{"compound": "rhombohedral Bi1 In2 S1", "space_group": "No. 166", "method": "HSE06", "remark": "doubtful: it relaxed to a cell whose proportions differ from the given one's by over 8%", "conventional cell volume (hexagonal axes) [Å³]": 315.6, "number of atoms in the cell": 12}